Simulation summary

1. Hf3VFe4 (space group P4/mmm): r2SCAN (remark: doubtful) volume of the unit cell (8 atoms) 120.2 Å³, volume per atom 15.02 Å³